DFT results

Crystal; Symmetry; Theory; Acoustic scattering fraction of the p-type resistivity ρ_ac/ρ (nearest 5%) [%]; Hole momentum relaxation time [fs]; Hole mobility μ_h along the most favorable axis, calculated with full matrix elements [cm²/Vs]; abs(S) at n_h = 10¹⁸ cm⁻³ (same model) [uV/K]; Hole density-of-states effective mass (HSE06 bands) [m_0]; p-type weighted mobility μ_p(m_d*/m_0)^(3/2) [cm²/Vs]
zinc-blende AlAs; F-43m; PBEsol, with HSE06's band energies; 25; 67; 200; 420; 0.91; 180